r2SCAN+U predicts that BiMnF₈ in No. 65 has a cell volume V (Z = 2) of 265.2 Å³. HSE06+D3 predicts that B₃AsP₂ in No. 9 has a cell volume V (24 atoms) of 284.9 Å³ and a volume per atom of 11.87 Å³. SevenNet-0 (machine-learned potential) gives Cr₃Co in No. 223 a cell volume V of 91.25 Å³, a number of formula units Z of 2 and a volume per atom of 11.41 Å³. r2SCAN predicts that YRu₂B₂ in No. 180 has a cell volume V of 216.0 Å³, a number of atoms in the cell of 15 and a volume per atom of 14.40 Å³. PW91 gives TiSi₃O₈ in No. 21 a cell volume V (24 atoms) of 230.4 Å³ and a volume per atom of 9.600 Å³. r2SCAN gives YVCo₂Sb₂ in No. 31 a cell volume V of 221.4 Å³ and a number of atoms in the cell of 12. r2SCAN+U predicts that NaCuO₂ in No. 12 has a cell volume V (Z = 2) of 90.72 Å³. r2SCAN predicts that Sr₃V₃Mo₄S₁₄F₃ in No. 174 has a cell volume V of 525.7 Å³, a number of atoms in the cell of 27 and a volume per atom of 19.47 Å³. AM05 predicts that MgGaN in P4/nmm has a cell volume V of 74.80 Å³, a number of formula units Z of 2 and a volume per atom of 12.47 Å³. PET-MAD-S 1.6 (machine-learned potential) gives TiW₂NbSi₄ in No. 25 a cell volume V (Z = 1) of 119.1 Å³. PET-OMat-S (machine-learned potential) predicts that Mg₂CuInS₄ in No. 121 has a cell volume V of 358.1 Å³, a number of atoms in the cell of 16 and a volume per atom of 22.38 Å³. PBEsol gives Fe₄Co₃PdB₄ in No. 38 a cell volume V of 214.6 Å³ and a number of formula units Z of 2.